AlSb by PBEsol → cell volume V (Z = 4) 234.8 Å³
Sr2ZnBi2 (Ibam) by r2SCAN+rVV10 → cell volume V 662.4 Å³, number of atoms in the cell 20, volume per atom 33.12 Å³
Ni2GeSi (P21) by r²SCAN → cell volume V 95.64 Å³, number of formula units Z 2
FeRu7 (Fm-3m) by PET-OMat-S (machine-learned potential) → cell volume V (Z = 4) 432.0 Å³, volume per atom 13.50 Å³
Zr4SnS10 (C2/m) by PET-OMAD-S+D3(BJ) (machine-learned potential) → cell volume V 619.5 Å³, number of formula units Z 2
FeAuSb4 (P2/m) by BEEF-vdW → cell volume V (Z = 1) 144.1 Å³
Cu3VO4 (I-42m) by MACE-MPA-0 (machine-learned potential) → cell volume V (Z = 2) 195.5 Å³, volume per atom 12.22 Å³
Sr4NiCo2O9 (C2/m) by r²SCAN → cell volume V (64 atoms) 815.4 Å³, volume per atom 12.74 Å³
LiSiN (P63mc) by r2SCAN+rVV10 → cell volume V 64.26 Å³, number of formula units Z 2, volume per atom 10.71 Å³
Pt5Ni4 (I4/mmm) by r²SCAN → cell volume V (Z = 2) 242.0 Å³, volume per atom 13.45 Å³
SrCaMg4N4 (C2/m) by HSE06 → cell volume V 273.4 Å³, number of formula units Z 2
Na5VS4 (P21/m) by HSE06 → cell volume V (20 atoms) 452.6 Å³
Cs3AgTe (Pnma) by r2SCAN+rVV10 → cell volume V (20 atoms) 1015 Å³
ZnCdGa4O8 (F-43m) by PBEsol → cell volume V 614.9 Å³, number of formula units Z 4, volume per atom 10.98 Å³
Ba4LaSbTe4 (R3m) by r2SCAN+rVV10 → cell volume V (hexagonal axes, 30 atoms) 1241 Å³
MgInAsTe (P-3m1) by r2SCAN+rVV10 → cell volume V (Z = 2) 214.7 Å³
LiCuZrI6 (P3) by r2SCAN+D4 → cell volume V (9 atoms) 317.3 Å³
CoIn4 (Pm-3m) by r²SCAN → cell volume V (5 atoms) 121.5 Å³
Zr8Ir5RhCo2 (Cm) by PET-OMat-S (machine-learned potential) → cell volume V (Z = 2) 577.4 Å³, volume per atom 18.04 Å³
Ti2YS (R3m) by BEEF-vdW → cell volume V (hexagonal axes, 12 atoms) 244.5 Å³
MgTiIrZn (F-43m) by BLYP → cell volume V 252.4 Å³, number of formula units Z 4
bcc Cs by HSE06+D3 → cell volume V (2 atoms) 220.1 Å³
ordered AgAlTe0.5Se1.5 (C2) by PET-MAD-S 1.6+D3(BJ) (machine-learned potential) → cell volume V (16 atoms) 408.9 Å³
Cu3Ti-type Cu3Sn by PET-OMat-S (machine-learned potential) → cell volume V 115.7 Å³, number of formula units Z 2